DFT results

crystal	functional	result
FeP₂ (101) [Pnnm] covered by Pt (100) [Fm3̄m]	r2SCAN+rVV10	shortest distance across 2.29 Å; interface dipole 0.729 eV
CaTe (100) [Fm3̄m] covered by IrO₂ (110) [P4₂/mnm]	r2SCAN+rVV10	shortest distance across 2.33 Å; interface dipole 1.77 eV
InGaZnO₄ (112̄0) [R3m] covered by SiO₂ (101̄0) [P3₂21]	r2SCAN+rVV10	shortest distance across 1.64 Å
Ta₃N₅ (110) [Cmcm] covered by ZnAl₂O₄ (111) [Fd3̄m]	r2SCAN+rVV10	shortest distance across 1.85 Å
HfZrO₄ (001) [P2₁] [ferroelectric hafnia (100)] covered by Al (100) [Fm3̄m], lattice match 3	r2SCAN+rVV10	shortest distance across 1.81 Å; interface dipole 0.343 eV
Ag₂ZnSiS₄ (010) [Pc] covered by PtGe₂ (010) [Pnnm]	r2SCAN+rVV10	shortest distance across 2.35 Å; interface dipole -0.44 eV
HgF₂ (100) [Fm3̄m] covered by GaSb (100) [F4̄3m]	r2SCAN+rVV10	shortest distance across 1.80 Å
Cmcm ZrSi2(010) on Pm-3m BaZrO3(100)	r2SCAN+rVV10	shortest distance across 2.15 Å; interface dipole 0.81 eV
CaS (100) [Fm3̄m] covered by NbN (101̄0) [P6̄m2]	r2SCAN+rVV10	shortest distance across 2.99 Å; interface dipole 0.54 eV
BiOF (001) [P4/nmm] covered by TiSi (001) [Pnma]	r2SCAN+rVV10	shortest distance across 1.99 Å; interface dipole 0.434 eV
MoS₂ (0001) [R3m] covered by PtTe₂ (0001) [P3̄m1]	r2SCAN+rVV10	shortest distance across 3.47 Å; interface dipole -0.16 eV
Si (100) [Fd3̄m] covered by SiO₂ (001) [P4₃2₁2], lattice match 2	r2SCAN+rVV10	shortest distance across 1.65 Å; interface dipole 0.909 eV
InSe (0001) [P6₃/mmc] covered by Na (110) [Im3̄m]	r2SCAN+rVV10	shortest distance across 2.92 Å; interface dipole -1.22 eV
Fd-3m LaPt2(100) on I41/amd TiO2(112)	r2SCAN+rVV10	shortest distance across 2.23 Å; interface dipole -2.72 eV
Cs₂HgO₂ (001) [I4/mmm] covered by CuAu₃ (100) [Pm3̄m]	r2SCAN+rVV10	shortest distance across 3.52 Å; interface dipole 2.35 eV
InP (110) [F4̄3m] covered by Cu₂O (110) [Pn3̄m]	r2SCAN+rVV10	shortest distance across 2.21 Å
Im-3m W(110) on F-43m AlAs(110)	r2SCAN+rVV10	shortest distance across 2.52 Å; interface dipole 0.455 eV
Pm-3m MgPd(110) on F-43m SiGe(110)	r2SCAN+rVV10	shortest distance across 2.40 Å; interface dipole -0.83 eV
Ag₃AsS₄ (010) [Pmn2₁] covered by TaP (103) [I4₁md], lattice match 2	r2SCAN+rVV10	shortest distance across 2.15 Å; interface dipole -0.514 eV
Pm-3m ScPt3(111) on P63/mmc MoS2(0001)	r2SCAN+rVV10	shortest distance across 2.42 Å; interface dipole 0.13 eV
In₄Sn₃O₁₂ (001) [P1̄] covered by NiSi₂ (110) [Fm3̄m], lattice match 2	r2SCAN+rVV10	shortest distance across 1.65 Å; interface dipole -0.429 eV
PbSe (100) [Fm3̄m] covered by TiN (100) [Fm3̄m]	r2SCAN+rVV10	shortest distance across 2.87 Å
Cu₂O (110) [Pn3̄m] covered by KCl (110) [Fm3̄m]	r2SCAN+rVV10	shortest distance across 2.15 Å; interface dipole -1.67 eV
TiPtGe (110) [F4̄3m] covered by NiSi₂ (110) [Fm3̄m]	r2SCAN+rVV10	shortest distance across 2.46 Å; interface dipole 0.46 eV